First-principles data

r2SCAN+rVV10 run on amorphous Si81La14Al5 oxynitride with 19% N (remark: a learned potential made the glass) finished: lattice vibrational entropy at 300 K = 1.76 k_B per atom, zero-point vibrational energy (ZPVE) = 98.8 meV atom⁻¹
r2SCAN+rVV10 run on a-Si₆₀B₄₀ (2.215 g/cc) (remark: a learned potential made the glass) finished: lattice vibrational entropy at 300 K = 1.92 k_B per atom, zero-point vibrational energy (ZPVE) = 78.2 meV atom⁻¹
r2SCAN+rVV10 run on a-Ge₁₄Se₁₉S₆₇ (remark: a learned potential made the glass) finished: lattice vibrational entropy at 300 K = 4.11 k_B per atom, zero-point vibrational energy (ZPVE) = 39.4 meV atom⁻¹
r2SCAN+rVV10 run on amorphous B44Si39Ca17 oxide (remark: a learned potential made the glass) finished: lattice vibrational entropy at 300 K = 1.77 k_B per atom, zero-point vibrational energy (ZPVE) = 109 meV atom⁻¹
r2SCAN+rVV10 run on amorphous Zn46In26Si15Mg13 oxide (remark: a learned potential made the glass) finished: lattice vibrational entropy at 300 K = 2.50 k_B per atom, zero-point vibrational energy (ZPVE) = 68.5 meV atom⁻¹
r2SCAN+rVV10 run on amorphous Sb2Se3 (remark: a learned potential made the glass) finished: lattice vibrational entropy at 300 K = 5.46 k_B per atom, zero-point vibrational energy (ZPVE) = 21.5 meV atom⁻¹
r2SCAN+rVV10 run on amorphous 76.5SiO₂·19.1B₂O₃·4.3Al₂O₃ (remark: a learned potential made the glass) finished: lattice vibrational entropy at 300 K = 1.68 k_B per atom, zero-point vibrational energy (ZPVE) = 111 meV atom⁻¹
r2SCAN+rVV10 run on a-In₆Se₉₄ (remark: a learned potential made the glass) finished: lattice vibrational entropy at 300 K = 5.40 k_B per atom, zero-point vibrational energy (ZPVE) = 23.7 meV atom⁻¹
DFT (r2SCAN) run on Fe₇₀Nb₅B₂₅ metallic glass (remark: a learned potential made the glass) finished: lattice vibrational entropy at 300 K = 2.85 k_B per atom, zero-point vibrational energy (ZPVE) = 51.9 meV atom⁻¹
r2SCAN+rVV10 run on a-B₀.₅₃Mg₀.₄₇O₀.₇₄₂N₀.₃₄₉ (remark: a learned potential made the glass) finished: lattice vibrational entropy at 300 K = 1.58 k_B per atom, zero-point vibrational energy (ZPVE) = 108 meV atom⁻¹
r2SCAN+rVV10 run on a-P₁₃Se₂₄S₆₃ (remark: a learned potential made the glass) finished: lattice vibrational entropy at 300 K = 4.08 k_B per atom, zero-point vibrational energy (ZPVE) = 41.8 meV atom⁻¹